r²SCAN run on Ba1 In8 in I4/mmm, tetragonal finished: Ba 5d projected DOS at the Fermi level (states/eV per Ba atom) = 0.36, In 5s projected DOS at the Fermi level (states/eV per In atom) = 0.098, In 5p projected DOS at the Fermi level (states/eV per In atom) = 0.31